Simulation summary

tetragonal Fe4Ni3 (space group No. 139); r2SCAN meta-GGA; energy above hull (E_hull) 73 meV/atom; E_coh per atom 4.68 eV/atom; density of states at the Fermi level 0.94 per eV per atom; Sommerfeld constant without mass enhancement 15.54 mJ/(mol K²); mass density 8.29 g/cc